Simulation summary

* Ge9 Si1 (I-4), temperature: 300, mass of: Si, mass: 72.6: Boltzmann equation in r²SCAN, with Si's mass set to 72.6 κ_l,avg (300 K, BTE, r2SCAN, mass of one element modified) 52.80 W/mK, phonon thermal conductivity κ_ph in the highest-κ direction at 300 K, from the Boltzmann equation with r2SCAN and a modified mass for one element 53.54 W/mK, r2SCAN BTE phonon thermal conductivity κ_ph in the direction of poorest heat conduction at 300 K, with one element assigned a different mass 51.30 W/mK, ratio of maximum to minimum directional lattice thermal conductivity at 300 K from the Boltzmann transport equation with r2SCAN and an altered atomic mass for one element 1.04, mean phonon thermal conductivity of the isotopically pure crystal at 300 K from the Boltzmann transport equation in r2SCAN, with the mass of one element altered 58.84 W/mK, mean relative phonon linewidth at 300 K (BTE, r2SCAN, one element's mass changed) 0.40 %